DFT results

TaNbN2 (Imm2) was studied in DFT (r2SCAN), where its magnetic moment equals 0.00 μB per formula unit.

Within r2SCAN+rVV10, Bi2Sc2HfSnO12 (Cmm2) is found to have a total magnetic moment of 0.00 μB/formula unit.

Within DFT-PBE, Zr3Ni3Sb4 (I-43d) is found to have a total magnetic moment of 0.00 μB per formula unit.

Within DFT (r2SCAN), Mn3RuOs (Imm2) is found to have a total magnetic moment of 0.00 μB per formula unit.